## YNi₂In₃ (space group P6/mmm, hexagonal)
r2SCAN meta-GGA results
partial DOS of Y 4d states at EF per eV and Y atom: 0.74
partial DOS of Ni 3d states at EF per eV and Ni atom: 0.59
partial DOS of In 5s states at EF per eV and In atom: 0.025
partial DOS of In 5p states at EF per eV and In atom: 0.31

## Sc2Pd3Ag4 (space group C2/m)
r2SCAN meta-GGA results
partial DOS of Sc 3d states at EF per eV and Sc atom: 0.87
partial DOS of Pd 4d states at EF per eV and Pd atom: 0.17
partial DOS of Ag 4d states at EF per eV and Ag atom: 0.049

## Y₃Co₆Ga₂ (space group Im3̄m, cubic)
r2SCAN meta-GGA results
partial DOS of Y 4d states at EF per eV and Y atom: 0.57
partial DOS of Co 3d states at EF per eV and Co atom: 1.24
partial DOS of Ga 4s states at EF per eV and Ga atom: 0.017
partial DOS of Ga 4p states at EF per eV and Ga atom: 0.43

## Sc₁₁Co₄Al₉ (space group Cmmm, orthorhombic)
r2SCAN meta-GGA results
partial DOS of Sc 3d states at EF per eV and Sc atom: 0.53
partial DOS of Co 3d states at EF per eV and Co atom: 0.46
partial DOS of Al 3p states at EF per eV and Al atom: 0.25